Simulation summary

Calculations on PtIn₁₅Se₁₆S₈ (Cm, #8) with r2SCAN+rVV10 (remark: the magnetic order is undecided) yield a largest atomic moment of 0.28 μB, a magnetisation of 0.01 T and a lead of parallel spins over the best other order of 0.0 meV per magnetic atom.
Calculations on N on O's site in Li8Nb2O9 (P-1) (site 2i at 0.1 0.38 0.66) with r2SCAN with HSE06 band edges (remark: further charges may be stable) yield a unpaired electrons (charge +3) of 2, a unpaired electrons (charge +2) of 1, a unpaired electrons (charge 0) of 1 and a unpaired electrons (charge -1) of 0.00.
Calculations on MgZrRhAl (F4̄3m, #216) with r2SCAN yield a nearest neighbours (Mg–Al) of 2.78 Å, a nearest neighbours (Mg–Zr) of 2.78 Å and a nearest neighbours (Zr–Rh) of 2.78 Å.
Calculations on IrPd₂In₄ (I4/mmm, #139) with r2SCAN yield a unscreened plasma energy of free electrons of 6.06 eV, a least unscreened plasma energy over polarisations of 5.94 eV, a lowest plasmon of 11.77 eV, a sunlight absorbed by an opaque piece of 39 %, a daylight through a 10 nm film of 37 % and a width of hyperbolic range of 0.00 eV.
Calculations on the (010) facet of Sc₂Ru₃Al (Cmmm, #65) (film thickness 13.1 Å) with PBEsol yield a work function of 4.20 eV.
Calculations on Sr₂SnBiP (P2₁/m, #11) with HSE06+SOC yield a undoped conductivity over relaxation time (third, 300 K) of 0.00014 ×10¹⁸ per Ω m s, a undoped conductivity over relaxation time (third, 600 K) of 0.022 ×10¹⁸ per Ω m s and a undoped conductivity over relaxation time (third, 900 K) of 0.15 ×10¹⁸ per Ω m s.
Calculations on CoRu₃ (Cmmm, #65) with r2SCAN yield a volume of 12.9 Å³ per atom.
Calculations on ZrSnS₂ (P6₃/mmc, #194) with r2SCAN yield a states at the Fermi level of 0.34 per eV per atom.
With r2SCAN, we obtain for Zr₈Fe₃Cu (C222, #21) a nearest neighbours (Fe–Cu) of 2.64 Å, a nearest neighbours (Fe–Fe) of 2.64 Å, a nearest neighbours (Zr–Fe) of 2.77 Å and a nearest neighbours (Zr–Cu) of 2.79 Å.
With r2SCAN+U, we obtain for Rb₄SrNp₃O₁₂ (Im3̄m, #229) a sizes of spin moments (with spin-orbit coupling, Np) of 0.90 μB.
Calculations on Rb₂HPO₃ (Pnma, #62) with r2SCAN yield an electron mass (along a) of 1.1 m_e, an electron mass (along b) of 1.8 m_e and an electron mass (along c) of 2.6 m_e.
With r2SCAN, we obtain for a neutral Rh vacancy in RhSn (P213) (Rh-rich) a unrelaxed formation energy of 1.10 eV and a change of net moment of 0.0 μB.